Calculated properties

Calculations on Bi2MgF12 (space group No. 2) (T/K = 300) with r2SCAN+rVV10 yield a cubic-to-harmonic force ratio in percent at classical thermal displacements of 19, a % of heat-carrying phonon scattering from 4ph processes of 14 and a percent of lattice heat conduction due to interband phonon tunneling of 18.
Calculations on Na2CrMoO4 (space group No. 10) with r2SCAN+U yield a net spin moment of 0.00 μB per atom.
With r2SCAN, we obtain for Gd3WO6Cl3 (space group P63/m) a 2p orbital population per O atom (occupied states) of 4.8, a centre of gravity of the occupied O 2p states with respect to the top of the valence band of -2.44 eV, a 3p orbital population per Cl atom (occupied states) of 5.4 and a centre of gravity of the occupied Cl 3p states with respect to the top of the valence band of -1.79 eV.
With PET-MAD-S 1.6 (machine-learned potential), we obtain for Sb3Ga3P2As4 (space group No. 156) (remark: doubtful: it relaxed to a cell whose proportions differ from the given one's by over 8%) an average volume per atom of 28.0 Å^3/atom.
Calculations on V2RhGa (space group Pmmn) with r2SCAN + SOC yield a MCA constant of 0.70 MJ/m³ and a magnetic anisotropy energy (MAE) of 0.12 meV per magnetic atom.
Calculations on Sc4GaPSe2 (space group No. 10) with r2SCAN yield a density of electronic states at εF of 0.24 per eV per atom.
Calculations on a random alloy of MoSe1.943O0.057 (space group R3m) with HSE06 yield a computed SOC-corrected band gap of 1.42 eV, a computed smallest valence-to-conduction band separation at the same k-point of 1.91 eV and a computed bowing constant of the band gap of 0.25 eV.
With r2SCAN, we obtain for La6CoRu (space group No. 148) a bare conduction-electron plasma energy Ep of 2.46 eV, a lowest bare plasma energy over all polarisations of 2.37 eV, an energy of the lowest-lying plasmon of 9.67 eV, a Q_LSP (−ε′/ε″) at 633 nm of 0.18, a total solar absorptance of an opaque surface of 39 % and a visible light transmittance of a 10 nm film of 24 %.
With r2SCAN+rVV10 with HSE06 band edges, we obtain for a Fm-3m Cu(100)/I4_1/a SrWO4(001) Schottky contact (remark: this method failed a lab check: a barrier's change between two metals on one substrate) a φBn of 1.16 eV and a φBp of 4.78 eV.
Calculations on electrons in NaCd4P3 (space group R-3m) with r2SCAN + SOC (remark: The undoped crystal's own electrons and holes change the coefficient by 10 μV/K or more up to 10¹⁸ per cm³ at 600 K and up to 10¹⁸ at 900 K, and the second set's often at heavier doping and lower temperature too. Those values hang on the gap, and on giving electrons and holes the same relaxation time. r2SCAN usually makes a gap too narrow. HSE06 gives these bands a gap of 0.65 eV) yield a highest power factor normalised by the relaxation time at 300 K with a Seebeck coefficient of magnitude no less than 100 microvolts per K of 1.2 ×10¹⁰ W/(m K² s).
Calculations on Ag2ZnGeS4 (space group Pmn21) with r2SCAN + SOC (remark: The undoped crystal's own electrons and holes change the coefficient by 10 μV/K or more up to 10¹⁸ per cm³ at 900 K, and the second set's often at heavier doping and lower temperature too. Those values hang on the gap, and on giving electrons and holes the same relaxation time. r2SCAN usually makes a gap too narrow. HSE06 gives these bands a gap of 1.89 eV) yield an intrinsic carrier density at 900 K of 3.2e+16 cm^-3.
With r2SCAN, we obtain for Li4PtGaO6 (space group C2) a C11 of 246 GPa, a C12 of 84.6 GPa, a C13 of 47.5 GPa, a C22 of 250 GPa, a C23 of 49.1 GPa and a C33 of 189 GPa.
Calculations on Mg2BN2Br (space group No. 15) (T/K = 300) with r2SCAN yield a phononic part of the thermal conductivity for heat flow along the crystallographic a axis of 4.6 W/(m·K), a lattice thermal conductivity κl in the b direction of 4.5 W/(m·K) and a c-axis lattice thermal conductivity of 4.1 W/(m·K).
With r2SCAN, we obtain for Ta3AlC (space group No. 63) a formation energy from the elements of -0.52 eV/atom.
With r2SCAN+U, we obtain for Cr2TcAsO6 (space group No. 1) a formation energy from the elements of -1.68 eV/atom.
Calculations on the (110) surface of Zr5Te4 (space group I4/m) with r2SCAN yield a surface energy per unit area of 0.49 J m-2.
Calculations on Cu2AlBr8 (space group P-1) with r2SCAN+rVV10 yield a shortest Cu–Br distance of 2.36 angstrom and a shortest Al–Br distance of 2.45 angstrom.
With HSE06, we obtain for C5H7ClNO4PZn (space group P21/c) a computed smallest valence-to-conduction band separation at the same k-point of 4.81 eV and a computed SOC-corrected band gap of 4.80 eV.
With r2SCAN, we obtain for MnNi2Al3 (space group No. 123) a saturation magnetisation μ_0M_s of 0.46 T and a P(EF) of 1 %.
With r2SCAN, we obtain for Fe2Co (space group No. 11) a saturation magnetisation μ_0M_s of 2.46 T and a P(EF) of -28 %. Experimentally, Fe2Co (phase not stated) has a saturation magnetisation of 2.43 T (298 K, saturation induction, approximate composition).
With r2SCAN+rVV10, we obtain for K6NbTlAs4 (space group No. 62) an E_hull of 0.0 meV atom⁻¹, an energy of cohesion of 2.87 eV/atom, a density of 3.74 g/cm^3 and a ΔEf with SOC of -0.628 eV/atom.
Calculations on BaIn2P2 (space group P21/m) with r2SCAN+rVV10 yield a formation energy from the elements of -0.77 eV/atom.
With r2SCAN, we obtain for Ag2GaAlO4 (space group I-4) a zz component of the Ga electric-field-gradient tensor in its principal axis system of -0.27 ×10²¹ V/m², an electric field gradient asymmetry η at the gallium nucleus of 0.00, an unsigned quadrupole coupling constant (QCC) of Ga of 1.12 MHz, a Ga NQR frequency ν_NQR (highest line) of 0.559 MHz, a zz component of the Al electric-field-gradient tensor in its principal axis system of 0.012 ×10²¹ V/m² and an electric field gradient asymmetry η at the aluminum nucleus of 0.00.
Calculations on the H interstitial (H(i)) in TiSnO4 (space group No. 109) (in the growth limit that most favours this defect) with r2SCAN with HSE06 band edges (remark: further charges may be stable) yield a formation energy with the Fermi level at midgap of -0.32 eV.
Calculations on crystalline Mo3Ta on amorphous HfSiO4 with r2SCAN with HSE06 band edges (remark: a learned potential made the glass; doubtful) yield a φBp of 4.334 eV.
Calculations on La2Pd3AgGa4 (space group P-4m2) with r2SCAN yield a worst-axis resistivity scaling figure of merit ρ0 × λ of 26.4 ×10⁻¹⁶ Ω m².
Calculations on Na4Cr3NiO8 (space group P2/m) with r2SCAN yield a maximum site-projected spin moment of 2.850 μB.
With r2SCAN, we obtain for Pd2HfSi (space group No. 63) an average volume per atom of 15.8 Å^3/atom.
With HSE06+D3(BJ), we obtain for TaMoS4 (space group No. 160) a near-Fermi-level density of states (DOS, window half-width ≈ 0.4 eV) of 0.278 states/eV per atom.
With r2SCAN+U shifted to the HSE06 gap, we obtain for CaFeV(P2O7)2 (space group No. 1) a computed onset energy in excess of the band gap Eg of 0.71 eV, a threshold energy for direct absorption of 10 per micrometer of 3.87 eV, an optical absorption coefficient for vertical transitions at a wavelength of 589 nm of 1.7 per μm and a theoretical maximum power conversion efficiency of a 0.5 μm thick solar cell from direct absorption of 9.5 %.
With r2SCAN, we obtain for PuOsB2 (space group No. 62) a bulk modulus of 219 GPa.
Calculations on Ga4SnO8 (space group No. 12) (T/K = 600) with r2SCAN yield a heat-carrier mean free path (median) of 21 nm, a κ-weighted median phonon speed of 3.3 km/s and a median τph (heat carriers) of 6.3 ps.